DFT results

Task: estimate the r2SCAN meta-GGA result for Hf₆N₅ (P6₃/mcm).
Answer: ΔH_f -1.53 eV per atom

Q: What does DFT (PBEsol) give for Ti₂Hf₂CN₃ (Cmmm)?
A: The ΔH_f is -1.65 eV per atom.

Q: What does r2SCAN meta-GGA give for Hf8Fe2Pt (C2/m)?
A: The ΔH_f is -0.16 eV per atom.

Q: What does r²SCAN+rVV10 give for Ce₂LaK₃S₆ (C2/m)?
A: The ΔH_f is -2.16 eV per atom.

Q: What does DFT (PBEsol) give for Cu₂CeK₂S₄ (C2/m)?
A: The ΔH_f is -1.21 eV per atom.

Task: estimate the r2SCAN meta-GGA result for RaBOF₃ (P2₁/c).
Answer: ΔH_f -3.52 eV per atom

Q: What does r²SCAN+U give for Cs2Cu3ZrF12 (P21/m)?
A: The ΔH_f is -2.80 eV per atom.

Task: estimate the revTPSS result for PbGeSi3 (C2/m) (remark: doubtful: it includes the strain energy of another functional's geometry).
Answer: ΔH_f 0.24 eV per atom

Q: What does r2SCAN meta-GGA give for Y6Zn3Si2Ge (C2/m)?
A: The ΔH_f is -0.55 eV per atom.

Q: What does r2SCAN meta-GGA give for Nb2Fe3Ni (P63/mmc)?
A: The ΔH_f is -0.07 eV per atom.

Task: estimate the r²SCAN+rVV10 result for Pt₃CoFe₂ (P2/m).
Answer: ΔH_f -0.28 eV per atom

Task: estimate the B3LYP result for Zn₈Cu₁₆LaGe₇S₃₁Cl (Cm).
Answer: ΔH_f -0.66 eV per atom

Q: What does r2SCAN meta-GGA give for AmRaF₅ (C2/c)?
A: The ΔH_f is -4.07 eV per atom.

Q: What does TM give for Sc₂AsTe (R3̄m)?
A: The ΔH_f is -1.38 eV per atom.

Task: estimate the r2SCAN meta-GGA result for Be₂CuPd₃ (P4/mmm).
Answer: ΔH_f -0.47 eV per atom

Task: estimate the DFT (PBEsol) result for Cs2Zn3Cd5P2As4 (Fmm2).
Answer: ΔH_f -0.21 eV per atom

Task: estimate the r2SCAN meta-GGA result for Pt₂PdRu (P4/mmm).
Answer: ΔH_f -0.03 eV per atom

Q: What does r²SCAN+rVV10 give for CH₆ClN₂NaO₂ (Pmn2₁)?
A: The ΔH_f is -0.93 eV per atom.

Q: What does DFT (PBEsol) give for Pt₂Co₅Ir (Amm2)?
A: The ΔH_f is -0.03 eV per atom.

Task: estimate the r2SCAN meta-GGA result for ScYSi₂O₇ (P2/c).
Answer: ΔH_f -3.47 eV per atom

Task: estimate the r²SCAN+rVV10 result for ScLa₄S₇ (Cm).
Answer: ΔH_f -2.43 eV per atom

Q: What does DFT (PBEsol) give for orthorhombic CaTiO3 (Pnma)?
A: The ΔH_f is -3.28 eV per atom.
Experiment gives CaTiO3 (Pnma) a formation enthalpy of -1660.6 kJ/mol (298 K).

Q: What does SevenNet-l3i5 (machine-learned potential) give for Ge4Se2STe (Cmmm)?
A: The ΔH_f is -0.16 eV per atom.

Task: estimate the r2SCAN meta-GGA result for Ga₄Fe₄Y₃ (I4̄3m) (remark: doubtful: it includes the strain energy of another functional's geometry).
Answer: ΔH_f -0.27 eV per atom